Q: What does r2SCAN give for YbNiAl2 (Cmcm)?
A: The enthalpy of formation is -0.59 eV/atom.

Task: estimate the r2SCAN result for CrMn2GaC (P4/mmm).
Answer: volume 12.2 Å^3/atom

Task: estimate the r2SCAN result for La2Cr2C2N (C2/m).
Answer: n(C 2p) per atom summed over filled states 3.2, centre of gravity of the occupied C 2p states with respect to the Fermi energy -3.28 eV, n(N 2p) per atom summed over filled states 3.9 and centre of gravity of the occupied N 2p states with respect to the Fermi energy -4.70 eV

Task: estimate the AM05 result for Sb at the Sn position (SbSn) in SrMg2SnSi (I4mm) (1/5 substitution) (remark: doubtful: it includes the strain energy of another functional's geometry).
Answer: substitutional energy -0.26 eV

Task: estimate the r2SCAN with HSE06 band edges result for Sr on Ag's site in Ag4HgGe2S7 (Cc) (site 4a at 0 0.11 0, in the growth that favours it most).
Answer: defect formation energy of the +1 charge state for EF at the valence band edge -0.19 eV, defect formation energy of the 0 charge state for EF at the valence band edge 1.42 eV and defect formation energy of the -1 charge state for EF at the valence band edge 3.22 eV

Q: What does r2SCAN give for MgZnGa2 (P4/mmm)?
A: The mass density is 5.64 g/cm^3, the signed distance to the hull of all other phases (positive above) is 80 meV per atom, the cohesive energy is 2.26 eV/atom and the density of states at the Fermi energy is 0.31 per eV per atom.

Q: What does r2SCAN give for ZnGeF6 (P-31c) (evaluated at temperature T = 300 K)?
A: The wavenumber below which modes carry 50% of the heat in a polycrystal with 100 nm grains is 72 cm-1 and the wavenumber below which modes carry 90% of the heat in a polycrystal with 100 nm grains is 206 cm-1.

Task: estimate the r2SCAN+rVV10 result for amorphous GeTeSe (atomic ratio Ge:Te:Se = 31:17:52) (remark: a learned potential made the glass).
Answer: harmonic specific heat at 500 K 0.287 J g⁻¹ K⁻¹ and harmonic specific heat at 600 K 0.289 J g⁻¹ K⁻¹

Q: What does r2SCAN give for Al12Hf35N25 (C2/m)?
A: The enthalpy of formation is -1.45 eV/atom.

Task: estimate the r2SCAN result for Sr3Cu2Sc2O5Se2 (I4/mmm) (remark: without LO-TO splitting).
Answer: ω_max(Γ) 748 cm-1

Q: What does r2SCAN + spin-orbit coupling give for holes in Rb2AgTaS4 (Fddd)?
A: The S at carrier concentration 1e+18 cm⁻³ and T = 600 K is 734 uV/K, the S at carrier concentration 1e+19 cm⁻³ and T = 600 K is 536 uV/K, the S at carrier concentration 1e+20 cm⁻³ and T = 600 K is 339 uV/K and the S at carrier concentration 1e+21 cm⁻³ and T = 600 K is 156 uV/K.

Q: What does HSE06 give for interstitial H in Bi4Ti3O12 (Pc)?
A: The ε(+1/0) − Ev is 3.01 eV, the Ec − ε(+1/0) is 0.82 eV, the ε(0/-1) − Ev is 3.56 eV and the Ec − ε(0/-1) is 0.28 eV.

Q: What does TASK give for SnGeSe3 (P-31m)?
A: The calculated band gap is 0.00 eV.

Q: What does PBEsol give for BaMg2O3 (P-3m1)?
A: The bulk modulus B is 112 GPa.

Task: estimate the r2SCAN result for Sc4InAl (P-6m2).
Answer: lowest q = 0 optical phonon frequency ν_opt (minus sign if imaginary) 80.74 cm-1

Q: What does HSE06 give for Sn at the In position paired with a vacancy on the P sublattice (SnIn–VP) in InP?
A: The metastable ε(+2/+1) − Ev is 0.95 eV, the metastable Ec − ε(+2/+1) is 0.40 eV, the metastable ε(+1/0) − Ev is 0.65 eV and the metastable Ec − ε(+1/0) is 0.70 eV.